Computed values

Fr2PdBr4 (#123) was studied in r²SCAN+rVV10, where its conventional cell volume equals 300.1 Å³ and its number of formula units Z equals 1.

Within PBE, Ir2GaSb (#187) is found to have a unit cell volume of 73.17 Å³ and a number of formula units Z of 1.

FeAgO4 (I-4) was studied in PBEsol, where its unit cell volume (Z = 2) equals 170.7 Å³.

Within r²SCAN+D3(BJ)-ATM, baddeleyite (ZrO2) is found to have a conventional cell volume (12 atoms) of 140.7 Å³ and a volume per atom of 11.72 Å³.

TaGe2 (Fddd) was studied in r2SCAN, where its unit cell volume (24 atoms) equals 388.6 Å³.

Within LDA, LiZrNO (#187) is found to have a unit cell volume of 46.79 Å³, a number of formula units Z of 1 and a volume per atom of 11.70 Å³.

Ga5AlN3As3 (#156) was studied in r2SCAN, where its cell volume (Z = 1) equals 198.3 Å³.

Within PBEsol, Cd3Zn2Te5 (#44) is found to have a volume of the conventional unit cell of 630.1 Å³, a number of atoms in the cell of 20 and a volume per atom of 31.50 Å³.